Computed values

- ZrNbNiSi₂ (C2/m): r²SCAN mean interband ε2 from 800 to 2500 nm 31
- C2/m Sc2Si2O7(010) on Fm-3m Mg2Sn(111): r2SCAN+rVV10 work of separation 1.50 J/m², shortest distance across 1.96 Å, interface dipole -1.02 eV